Within PBEsol, the Al2O7Si2 (010) surface [C2/m, No. 12] (12.2 Å film) is found to have a surface ionization potential of 7.55 eV. Within HSE06, the Ag2GeS2Te (010) surface [Imm2, No. 44] (Ag-terminated, with S beneath, from the bulk band edges) is found to have a surface ionization potential of 5.58 eV. the HfMnO3 (11-20) surface [P63cm, No. 185] was studied in r2SCAN+U, where its surface ionization potential equals 4.83 eV. the kesterite BeCu2Se4Sn (110) surface (terminated by a half-occupied layer of Se, with Se and CuSn beneath, from the bulk band edges) was studied in r²SCAN, where its surface ionization potential equals 5.21 eV. The (11-1) surface of SrRuO3 [P21/m] (ending in O over O and Ru, from the bulk band edges) was studied in r²SCAN, where its surface ionization potential equals 4.40 eV. The (110) surface of Ba4GeSiS8 [Pmc21] (ending in 2 S (out of Ba2GeSiS4) over Ba2GeSiS2 (out of Ba2GeSiS4) and 3 S, from the bulk band edges) was studied in r2SCAN+rVV10, where its surface ionization potential equals 6.72 eV. The (010) surface of Ba2MgO3 [C2/c] (ending in 2 Ba over 2 O, from the bulk band edges) was studied in r²SCAN, where its surface ionization potential equals 3.13 eV. the InAsO4·H2O (1-10) surface [P-1, No. 2] (terminated by H (out of H2O), with OH (out of H2O) and O beneath, from the bulk band edges) was studied in HSE06, where its surface ionization potential equals 8.75 eV. A sheet of MoS3SeW [P2/m, No. 10] (2 layers) was studied in LDA, where its surface ionization potential equals 5.62 eV. Within r2SCAN+rVV10, the Ag2CdGeTe4 (112) surface [I-4, No. 82] (terminated by 3 Te, with Ag2CdGe beneath, from the bulk band edges) is found to have a surface ionization potential of 5.35 eV. Within HSE06, the cubic barium yttrium tantalate (100) surface (O-terminated, with 2 Ba beneath, from the bulk band edges) is found to have a surface ionization potential of 4.97 eV. Within LDA, a sheet of alpha-zirconium chloronitride [Pmmn, No. 59] (3 layers) is found to have a surface ionization potential of 6.74 eV. Within r²SCAN, the (10-14) surface of CaAl2As2O7 [R32] (ending in O over Al, O and O, from the bulk band edges) is found to have a surface ionization potential of 6.30 eV. Within r2SCAN+rVV10, the GdTe2Tl (0001) surface [R-3m, No. 166] (terminated by a half-occupied layer of Tl, with Te beneath, from the bulk band edges) is found to have a surface ionization potential of 3.54 eV. Within r²SCAN, a (100) film of Fr2SnI4 (about 9 Å thick (on the ordered crystal's own axes)) is found to have an ionization potential of 4.64 eV. Within r²SCAN, the F7SrTa (10-1) surface [P21/m, No. 11] (F-terminated, with 2 F, F, Ta, Sr and 2 F beneath, from the bulk band edges) is found to have a surface ionization potential of 9.88 eV.